* HoVB4 [Pbam]: DFT-PBE cell volume V (Z = 4) 238.6 Å³, volume per atom 9.940 Å³
* TiFeSi [Pnma]: DFT-r2SCAN cell volume V 160.8 Å³, number of atoms in the cell 12
* Ti6NiS2 [P-62m]: PET-OMat-S (machine-learned potential) cell volume V 131.6 Å³, number of atoms in the cell 9
* Ni4CoAu2In3 [Pm]: DFT-PBEsol cell volume V 157.8 Å³, number of formula units Z 1
* Sc2Co3Cu2Au2 [Fmm2]: MACE-MPA-0 (machine-learned potential) cell volume V 530.7 Å³, number of atoms in the cell 36
* Zr2Mn12P7 [P-6]: DFT-r2SCAN cell volume V 274.7 Å³, number of atoms in the cell 21
* Sr2TiMnTe6 [P-3m1]: DFT-PBEsol cell volume V 287.2 Å³, number of atoms in the cell 10
* GaSb4As5 [Cm]: DFT-r2SCAN cell volume V 649.6 Å³, number of formula units Z 2, volume per atom 32.48 Å³
* CrBSnO5 [P3_121]: PBE+U cell volume V 319.0 Å³, number of atoms in the cell 24, volume per atom 13.29 Å³
* MnFePt6 [P4/mmm]: DFT-PBEsol cell volume V 115.3 Å³, number of atoms in the cell 8
* AsVSe4 [P-6m2]: PBE+D3(BJ) cell volume V 125.2 Å³, number of formula units Z 1, volume per atom 20.86 Å³
* Sc4TaN5 [I4/m]: DFT-r2SCAN cell volume V (Z = 2) 221.0 Å³, volume per atom 11.05 Å³
* GaAl7 [P4/mmm]: optB86b-vdW cell volume V 132.5 Å³, number of formula units Z 1
* CuAl3As2Se2 [P-4m2]: DFT-PBEsol cell volume V 177.0 Å³, number of formula units Z 1
* Hf4N4SO [Cmmm]: SevenNet-l3i5 (machine-learned potential) cell volume V (20 atoms) 375.5 Å³
* InGaAsSb [P4mm]: r2SCAN+SOC cell volume V 103.9 Å³, number of formula units Z 1